Formula	Symmetry	System	Theory	Remark	Result
Sr2Sn	Pnma	Sb on Sn's site, in the growth that favours it most	r2SCAN with HSE06 band edges	-	defect formation energy of the +1 charge state for EF at the valence band edge -0.38 eV; defect formation energy of the 0 charge state for EF at the valence band edge 0.20 eV
hexagonal InGaO3	P63/mmc	N on O's site, site 2b at 0 0 0.25, in the growth that favours it most	r2SCAN with HSE06 band edges	-	defect formation energy of the 0 charge state for EF at the valence band edge 2.07 eV; defect formation energy of the -1 charge state for EF at the valence band edge 4.84 eV
calcium magnesium arsenide (Ca2MgAs2)	No. 36	Nd dopant on a Ca site, Wyckoff position 4a at (0, 0.2, 0.34), chemical potentials most favourable to the defect	r2SCAN+rVV10 with HSE06 band edges	-	defect formation energy of the +1 charge state for EF at the valence band edge -0.67 eV; defect formation energy of the 0 charge state for EF at the valence band edge 1.19 eV; defect formation energy of the -1 charge state for EF at the valence band edge 3.42 eV; defect formation energy of the -2 charge state for EF at the valence band edge 5.67 eV
CsTeSe3	P21/c	As on Se's site, site 4e at 0.45 0.2 0.58, in the growth that favours it most	r2SCAN+rVV10 with HSE06 band edges	further charges may be stable	defect formation energy of the +1 charge state for EF at the valence band edge 0.96 eV; defect formation energy of the 0 charge state for EF at the valence band edge 0.92 eV; defect formation energy of the -1 charge state for EF at the valence band edge 1.20 eV
magnesium cadmium sulfide (Mg5CdS6)	No. 12	N dopant on a S site, 8j site at (0.24, 0.17, 0.25), most favorable growth conditions for the defect	r2SCAN with HSE06 band edges	-	defect formation energy of the +1 charge state for EF at the valence band edge 2.90 eV; defect formation energy of the 0 charge state for EF at the valence band edge 3.20 eV; defect formation energy of the -1 charge state for EF at the valence band edge 3.67 eV
copper indium aluminum telluride (Cu2InAlTe4)	No. 121	F dopant on a Te site, at the allowed chemical potentials that minimize its formation energy	r2SCAN+rVV10 with HSE06 band edges	-	defect formation energy of the +1 charge state for EF at the valence band edge 1.97 eV; defect formation energy of the -1 charge state for EF at the valence band edge 2.97 eV
BaSiO3	P212121	Si vacancy, in the growth that favours it most	r2SCAN with HSE06 band edges	-	defect formation energy of the -4 charge state for EF at the valence band edge 18.49 eV
Be2Sn2As3P	No. 5	O dopant on an As site, 4c position, (x, y, z) = (0.25, 0.74, 0.7), growth chemical potentials minimizing the defect's E_form	r2SCAN with HSE06 band edges	further charges may be stable	defect formation energy of the +1 charge state for EF at the valence band edge 3.59 eV; defect formation energy of the -1 charge state for EF at the valence band edge 3.85 eV; defect formation energy of the -2 charge state for EF at the valence band edge 4.98 eV; defect formation energy of the -3 charge state for EF at the valence band edge 6.47 eV
Ag2CdGeTe2Se2	C2	N on Te's site, in the growth that favours it most	r2SCAN+rVV10 with HSE06 band edges	-	defect formation energy of the 0 charge state for EF at the valence band edge 3.62 eV; defect formation energy of the -1 charge state for EF at the valence band edge 3.68 eV
scandium indium oxide (Sc2In4O9)	No. 165	O vacancy, 12g site at (0.04, 0.36, 0.92), under growth conditions most favorable to the defect	r2SCAN with HSE06 band edges	further charges may be stable	defect formation energy of the +2 charge state for EF at the valence band edge -3.62 eV; defect formation energy of the +1 charge state for EF at the valence band edge -0.98 eV; defect formation energy of the 0 charge state for EF at the valence band edge 1.79 eV
strontium titanium oxide (SrTiO3)	No. 99	O vacancy, 1b lattice site, (x, y, z) = (0.5, 0.5, 0.02), growth limit where this defect forms most easily	r2SCAN with HSE06 band edges	further charges may be stable; By its imaginary polar vibration the perfect crystal would distort at 0 K, and these numbers are for the undistorted form	defect formation energy of the +2 charge state for EF at the valence band edge -6.32 eV; defect formation energy of the +1 charge state for EF at the valence band edge -2.96 eV; defect formation energy of the 0 charge state for EF at the valence band edge 0.39 eV
Mg3TeO6	No. 146	C dopant on an O site, 9b lattice site, (x, y, z) = (0.04, 0.7, 0.77), growth limit where this defect forms most easily	r2SCAN with HSE06 band edges	further charges may be stable	defect formation energy of the +2 charge state for EF at the valence band edge 1.86 eV; defect formation energy of the 0 charge state for EF at the valence band edge 7.78 eV; defect formation energy of the -1 charge state for EF at the valence band edge 11.67 eV; defect formation energy of the -2 charge state for EF at the valence band edge 16.97 eV